Formula	Space group	Case	Functional	Remark	Result	observed
TlAlO3	Pnma	(001) surface	r2SCAN	-	surface energy 1.27 J/m²	-
Ru₃NiP₂	Pmc2₁, orthorhombic	-	r2SCAN	-	colour CIELAB (L*) 78; colour CIELAB (a*) -1; colour CIELAB (b*) 3; colour CIELAB (C*) 3	-
PdCaTe	P6₃/mmc, hexagonal	hole-type charge carriers	HSE06 + SOC	-	highest power factor over relaxation time (300 K) 3.0 ×10¹⁰ W/(m K² s); highest power factor over relaxation time (600 K) 11 ×10¹⁰ W/(m K² s); highest power factor over relaxation time (900 K) 22 ×10¹⁰ W/(m K² s)	-
Ti₃NiZnMgO₉	P3, trigonal	temp. 300 K	r²SCAN+U	-	median free path (heat carriers) 40 nm; median speed (heat carriers) 4.1 km/s; median lifetime (heat carriers) 9.3 ps	-
AlPt₄Ni₃	I4/mmm, tetragonal	-	r2SCAN	-	mean Bader charge (Ni) 0.36 e; mean Bader charge (Pt) -0.82 e; mean Bader charge (Al) 2.20 e	-
Zn2Si	Fm-3m	+1% biaxial strain in the (001) plane	r2SCAN	-	volume 16.7 Å³ per atom	-
MnLi₂Si₂O₆	Fdd2, orthorhombic	-	r²SCAN+U	-	density 2.90 g/cm³; energy above competing phases 14 meV/atom	-
SnMnSe₄	P2/m, monoclinic	two-dimensional (2D) nanosheet, thickness of 2 layers	HSE06	-	net moment 0.50 μB per atom	-
Rb₂UO₄ (rubidium uranate)	I4/mmm, tetragonal	-	r2SCAN	-	mean Bader basin volume (Rb) 26.0 Å³; mean Bader basin volume (U) 14.2 Å³; mean Bader basin volume (O) 16.3 Å³	-
AlGa₂P₂As	Cm, monoclinic	-	r²SCAN+D4	-	mean electronic relative permittivity 9.163; long-wavelength refractive index (mean over directions) 3.027	-
SrLaAgTe3	Cmcm	-	r²SCAN+rVV10	-	electron density of states mass 0.95 m_e; effective density of conduction states at 300 K 2.3e+19 per cm³; distance to the next conduction band 0.11 eV; hole mass 0.75 m_e; hole density of states mass 0.83 m_e; effective density of valence states at 300 K 1.9e+19 per cm³	-
AgZr₅	P4/mmm, tetragonal	-	r2SCAN	-	mean Bader charge (Zr) 0.23 e; mean Bader charge (Ag) -1.16 e	-
MgPd2Sb	Fm-3m	-	r2SCAN	-	plasma energy 5.8 eV; root mean square Fermi speed 0.86 ×10⁶ m/s; coupling weighted logarithmic mean phonon energy 6.4 meV; coupling weighted root mean square phonon energy 9.2 meV; lambda times mean square phonon energy 68 meV²; phonon energy below which half of lambda lies 5.9 meV	-
bcc iron	-	-	rev-vdW-DF2	-	longitudinal speed of sound 6.31 km/s; transverse speed of sound 3.32 km/s; Debye temperature 494 K	longitudinal speed of sound = 5.85 km/s (polycrystal, 293 K), transverse speed of sound = 3200 m/s, Debye temperature = 467 K (α, bulk)
Cu₂SiSe₃	Cc, monoclinic	-	r2SCAN	-	shear modulus 32 GPa; Young's modulus 83 GPa	-
Co₂EuP₂	I4/mmm, tetragonal	-	r2SCAN	-	magnetisation 1.23 T; spin polarisation at Fermi level 37 %	-
ScRbGeBr₆	P312, trigonal	-	r2SCAN	-	lowest optical phonon at the zone centre (negative if imaginary) 20.59 cm⁻¹; mean electronic relative permittivity 3.477; long-wavelength refractive index (mean over directions) 1.865; birefringence (extraordinary less ordinary index) -0.280	-
WSnCu₆Se₈	F-43m, cubic	H in an interstitial position, at the chemical potential limit most favorable to the defect	r²SCAN with HSE06 band edges	-	formation energy with Fermi level at valence band top (charge +1) 0.86 eV; formation energy with Fermi level at valence band top (charge -1) 2.69 eV	-
As2Se3	R-3m	-	r²SCAN+rVV10 and r²SCAN	-	mean electronic permittivity 27.82	As2Se3 (phase not stated): electronic permittivity = 8.8 (along c, 300 K)
Li2Ga3SbO8	R-3m	-	r2SCAN	-	energy above hull 20 meV/atom; cohesive energy 4.67 eV/atom; density 5.32 g/cm³; formation energy with spin-orbit coupling -2.031 eV/atom	-
Cu7Be6	R-3m	spin-orbit: if heavy	r²SCAN with the coupling to phonons	-	Sommerfeld coefficient γ in r2SCAN, with any correction for spin-orbit coupling 14.62 mJ/(mol K²)	-
RuO₂ (ruthenium dioxide)	P2₁/c, monoclinic	-	r2SCAN	-	elastic constant (C44) 201 GPa; elastic constant (C55) 126 GPa; elastic constant (C66) 172 GPa; elastic constant (C15) -1.1 GPa; elastic constant (C25) -23.0 GPa; elastic constant (C35) -28.5 GPa	-
CuNi₂B	C2/m, monoclinic	-	r2SCAN	-	shear modulus 72.3 GPa; Young's modulus 194 GPa; Poisson ratio 0.35; density 8.38 g/cm³; hydrostatic bulk modulus 208 GPa; universal anisotropy index 1.7	-
LaYAs2	R-3m	-	r²SCAN+rVV10	-	interband ε2 (0.5 eV) 0.75; interband ε2 (0.75 eV) 7.8; interband ε2 (1 eV) 10; interband ε2 (1.25 eV) 9.9; interband ε2 (1.5 eV) 10; interband ε2 (2 eV) 9.2	-
PdAg2S	Cmcm	holes	r²SCAN + SOC	The undoped crystal's own electrons and holes change the coefficient by 10 μV/K or more up to 10²¹ per cm³ at 300 K, up to 10²¹ at 600 K and up to 10²¹ at 900 K, and the second set's often at heavier doping and lower temperature too. Those values, of which some even have their sign reversed, hang on the overlap, and on giving electrons and holes the same relaxation time. r2SCAN can close a real gap. HSE06 gives these bands no gap	highest power factor over relaxation time (600 K) 0.0026 ×10¹⁰ W/(m K² s); highest power factor over relaxation time (900 K) 0.20 ×10¹⁰ W/(m K² s)	-
Ga₄PdSr	Pmma, orthorhombic	-	r2SCAN	-	unscreened plasma energy of free electrons 4.59 eV; least unscreened plasma energy over polarisations 4.24 eV; lowest plasmon 13.44 eV; plasmonic quality −ε1/ε2 at 633 nm 0.24; sunlight absorbed by an opaque piece 36 %; daylight through a 10 nm film 16 %	-
NiMg₂SbO₆	P2₁/m, monoclinic	-	r²SCAN+U shifted to the HSE06 gap	-	computed onset above band gap 0.32 eV; onset of direct absorption at 10 per μm 2.15 eV; direct absorption at 589 nm 7.4 per μm; efficiency of an ideal solar cell 0.5 μm thick by direct absorption 22.1 %	-
Na₂Cu₇O₁₄Se₄Cl₄	P-1, triclinic	-	r²SCAN+U	-	nearest neighbours (Se–O) 1.68 Å; nearest neighbours (Cu–O) 1.91 Å; nearest neighbours (Na–O) 2.27 Å; nearest neighbours (Cu–Cl) 2.29 Å	-
Pd₂NiSb₆	P-31m, trigonal	-	r2SCAN	-	quadrupole coupling size (Pd) 17.9 MHz; highest NQR line (Pd) 5.36 MHz; field gradient Vzz (Sb) 6.86 ×10²¹ V/m²; field gradient's asymmetry (Sb) 0.57; quadrupole coupling size (Sb) 90.1 MHz; highest NQR line (Sb) 25.6 MHz	-
Sn₂SrN₂	R-3m, rhombohedral	-	LDA	doubtful: it relaxed to a cell whose proportions differ from the given one's by over 8%	volume 18.0 Å³ per atom	-
Sc4Pt2ZnGa	R-3m	-	r2SCAN	-	field gradient Vzz (Zn) -0.24 ×10²¹ V/m²; field gradient's asymmetry (Zn) 0.00; quadrupole coupling size (Zn) 0.700 MHz; highest NQR line (Zn) 0.210 MHz; field gradient Vzz (Ga) 0.28 ×10²¹ V/m²; field gradient's asymmetry (Ga) 0.00	-
BiInY	I4/mmm, tetragonal	-	r²SCAN+rVV10	-	plasma frequency 3.82 eV; rms Fermi velocity 5.82 ×10⁵ m/s; resistivity times mean free path 22.4 ×10⁻¹⁶ Ω m²; lowest plasma frequency 3.77 eV; highest plasma frequency 3.92 eV; resistivity times mean free path along best axis 21.4 ×10⁻¹⁶ Ω m²	-